Simulation summary

1. monoclinic CaIn2F8 [C2/m, monoclinic]: r²SCAN elastic constant (C11) 138 GPa, elastic constant (C12) 47.6 GPa, elastic constant (C13) 60.7 GPa, elastic constant (C22) 160 GPa, elastic constant (C23) 35.5 GPa, elastic constant (C33) 76.7 GPa
2. triclinic Ir2Cd3H12 [P1, triclinic]: r²SCAN elastic constant (C45) -1.9 GPa, elastic constant (C46) -2.7 GPa, elastic constant (C56) 2.0 GPa
3. orthorhombic LaCuAl4 [Cmcm, orthorhombic]: r²SCAN elastic constant (C44) 55.4 GPa, elastic constant (C55) 75.9 GPa, elastic constant (C66) 52.3 GPa
4. triclinic V3O2F6 [P-1, triclinic]: r2SCAN+U elastic constant (C24) 3.5 GPa, elastic constant (C25) 0.2 GPa, elastic constant (C26) -3.6 GPa, elastic constant (C34) 10.8 GPa, elastic constant (C35) 4.5 GPa, elastic constant (C36) -3.9 GPa
5. SnSO4 [Pnma]: r2SCAN+rVV10 elastic constant (C11) 48.6 GPa, elastic constant (C12) 37.4 GPa, elastic constant (C13) 3.3 GPa, elastic constant (C22) 78.0 GPa, elastic constant (C23) 17.4 GPa, elastic constant (C33) 51.1 GPa
6. Ca3C3S [P1]: r²SCAN elastic constant (C45) -3.1 GPa, elastic constant (C46) -7.6 GPa, elastic constant (C56) 5.0 GPa
7. monoclinic BaCu2(TeO3)2Cl2 [P21, monoclinic]: r²SCAN elastic constant (C44) 41.1 GPa, elastic constant (C55) 17.0 GPa, elastic constant (C66) 17.1 GPa, elastic constant (C15) 1.9 GPa, elastic constant (C25) -0.1 GPa, elastic constant (C35) -1.2 GPa
8. monoclinic Mg2NiO3 [C2/m, monoclinic]: r2SCAN+U elastic constant (C44) 122 GPa, elastic constant (C55) 122 GPa, elastic constant (C66) 128 GPa, elastic constant (C15) 7.7 GPa, elastic constant (C25) -7.9 GPa, elastic constant (C35) 0.1 GPa
9. Sc2Cu2P3 [C2/m]: r²SCAN elastic constant (C46) -11.6 GPa
10. orthorhombic Dy3Co6Sn5 [Immm, orthorhombic]: r²SCAN elastic constant (C11) 188 GPa, elastic constant (C12) 69.3 GPa, elastic constant (C13) 76.7 GPa, elastic constant (C22) 161 GPa, elastic constant (C23) 61.0 GPa, elastic constant (C33) 164 GPa
11. monoclinic In2GeSe4 [C2/m, monoclinic]: r2SCAN+rVV10 elastic constant (C46) -5.2 GPa
12. AgPdTe4 [C2/m]: r2SCAN+rVV10 elastic constant (C11) 81.9 GPa, elastic constant (C12) 57.2 GPa, elastic constant (C13) 23.4 GPa, elastic constant (C22) 94.6 GPa, elastic constant (C23) 21.3 GPa, elastic constant (C33) 77.9 GPa
13. Sr5Ta4O15 [P-3m1]: r²SCAN elastic constant (C11) 265 GPa, elastic constant (C12) 89.8 GPa, elastic constant (C13) 79.8 GPa, elastic constant (C33) 209 GPa, elastic constant (C44) 41.7 GPa, elastic constant (C14) 5.7 GPa
14. monoclinic NbP4O12 [C2/c, monoclinic]: r²SCAN elastic constant (C44) 49.2 GPa, elastic constant (C55) 42.7 GPa, elastic constant (C66) 25.4 GPa, elastic constant (C15) 44.7 GPa, elastic constant (C25) -2.2 GPa, elastic constant (C35) 5.2 GPa
15. rhombohedral CuScTe2 [R3m, rhombohedral]: r2SCAN+rVV10 and r2SCAN elastic constant (C11) 93.7 GPa, elastic constant (C12) 39.1 GPa, elastic constant (C13) 43.4 GPa, elastic constant (C33) 135 GPa, elastic constant (C44) 20.3 GPa, elastic constant (C14) -4.8 GPa
16. orthorhombic U3O8 [Ama2, orthorhombic]: r2SCAN+U elastic constant (C11) 452 GPa, elastic constant (C12) 11.8 GPa, elastic constant (C13) 20.2 GPa, elastic constant (C22) 232 GPa, elastic constant (C23) 179 GPa, elastic constant (C33) 314 GPa
17. monoclinic Cu2HfTe2Se [C2/m, monoclinic]: r²SCAN elastic constant (C44) 20.9 GPa, elastic constant (C55) 26.7 GPa, elastic constant (C66) 21.6 GPa, elastic constant (C15) 10.7 GPa, elastic constant (C25) 5.4 GPa, elastic constant (C35) 7.1 GPa
18. orthorhombic BiScO3 [Pnma, orthorhombic]: r²SCAN elastic constant (C11) 259 GPa, elastic constant (C12) 109 GPa, elastic constant (C13) 115 GPa, elastic constant (C22) 251 GPa, elastic constant (C23) 113 GPa, elastic constant (C33) 257 GPa
19. C6H6N4S4 [C2/c]: r2SCAN+rVV10 elastic constant (C46) -0.1 GPa
20. orthorhombic LaGe [Cmcm, orthorhombic]: r²SCAN elastic constant (C11) 108 GPa, elastic constant (C12) 55.4 GPa, elastic constant (C13) 46.7 GPa, elastic constant (C22) 73.6 GPa, elastic constant (C23) 44.5 GPa, elastic constant (C33) 121 GPa
21. Ca2Co3O8 [P-1]: r2SCAN+U elastic constant (C44) 34.2 GPa, elastic constant (C55) 69.6 GPa, elastic constant (C66) 73.0 GPa, elastic constant (C14) -3.9 GPa, elastic constant (C15) -4.6 GPa, elastic constant (C16) -4.8 GPa
22. rhombohedral Mg4Ni3Pd [R-3m, rhombohedral]: r²SCAN elastic constant (C11) 181 GPa, elastic constant (C12) 64.2 GPa, elastic constant (C13) 48.6 GPa, elastic constant (C33) 197 GPa, elastic constant (C44) 41.2 GPa, elastic constant (C14) -23.8 GPa
23. Ba3Nb2O2(PO4)4 [P-1]: r²SCAN elastic constant (C24) 0.0 GPa, elastic constant (C25) 5.5 GPa, elastic constant (C26) -20.2 GPa, elastic constant (C34) 0.5 GPa, elastic constant (C35) 4.9 GPa, elastic constant (C36) 0.1 GPa
24. orthorhombic HfZnGaAl [Pmmm, orthorhombic]: r²SCAN elastic constant (C11) 229 GPa, elastic constant (C12) 66.3 GPa, elastic constant (C13) 60.0 GPa, elastic constant (C22) 226 GPa, elastic constant (C23) 63.5 GPa, elastic constant (C33) 224 GPa